Computed values

1. C18H13NO in C2/c: r2SCAN+rVV10 Vzz(O) 17.1 ×10²¹ V/m², electric field gradient asymmetry η at the oxygen nucleus 0.69, size of the O NMR quadrupolar coupling CQ 10.6 MHz, highest ν_NQR(O) 2.95 MHz, Vzz(N) -11.1 ×10²¹ V/m², electric field gradient asymmetry η at the nitrogen nucleus 0.01
2. C:H glass (48 at.% H, 1.693 g/cc): r2SCAN+rVV10 (remark: a learned potential made the glass; this method failed its lab check; its conductivities tend to be low) kAF (T = 300 K) 0.866 W/m-K, 300 K thermal diffusivity 0.476 mm²/s